formula	space group	system	theory	remark	static dielectric constant ε<sub>0</sub>	expt.
monoclinic Na2UTe2O10	#12	-	r²SCAN	-	10	-
Cs<sub>2</sub>SrOsO<sub>6</sub>	Fm-3m, #225	on the lattice of Rb2SrOsO6	r²SCAN	-	12	-
Tl6SCl4	P4/mnc	-	r²SCAN and r²SCAN+rVV10	-	23	-
ZrSi<sub>5</sub>C<sub>6</sub>	R3, #146	on the lattice of TiSi5C6	r²SCAN	-	14	-
CrAsO4	Pnma	-	r²SCAN+U and HSE06	-	9	-
NiSn(BO<sub>3</sub>)<sub>2</sub>	R-3, #148	-	r²SCAN+U and HSE06	-	8	-
GaZrSbO<sub>6</sub>	P4<sub>2</sub>nm, #102	-	r²SCAN	-	18	-
RbCO2N5	Cc	-	r²SCAN	-	4	-
AgMgVO<sub>4</sub>	I-4, #82	-	r²SCAN	-	7	-
Mn2FeNbO6	R3	-	r²SCAN+U and HSE06	-	28	-
PrLuO<sub>3</sub>	Pnma, #62	-	r²SCAN	-	26	-
Ag<sub>2</sub>ZnIn<sub>2</sub>S<sub>5</sub>	Cm, #8	-	r²SCAN	-	10	-
Sr<sub>2</sub>PtH<sub>4</sub>	I4/mmm, #139	-	PBEsol	doubtful	16	-
BaCaTe<sub>4</sub>	P4/nbm, #125	-	r²SCAN and r²SCAN+rVV10	-	13	-
AgCu<sub>2</sub>PS<sub>4</sub>	Pmn2<sub>1</sub>, #31	+2.4% uniaxial strain along [010]	r²SCAN	-	10	-
zinc-blende ZnS	F-43m	-	PBEsol	-	9	static permittivity = 8.3 (sphalerite, at 10^12 Hz)